First-principles data

According to a photovoltaic cell's simulation (drift-diffusion, with HSE06's gap and AMSET on r2SCAN's bands), monoclinic Sb2TeSe2 (space group #12) has a cell efficiency in sunlight of 0.84 %, a fill factor in sunlight of 33 %, a short-circuit current per watt in sunlight of 428 mA/W and an open-circuit voltage in sunlight of 0.06 V.